First-principles data

When amorphous Si₁₅.₇Al₁₂.₃Sr₁₁.₅Ti₃O₃₈N₁₉.₆ is calculated with hybrid DFT (HSE06) (remark: a learned potential made the glass), the calculated bandgap energy with band tails included is 3.715 eV. When amorphous Si74Al17Ti9 oxide is calculated with hybrid DFT (HSE06) (remark: a learned potential made the glass), the calculated bandgap energy with band tails included is 4.848 eV.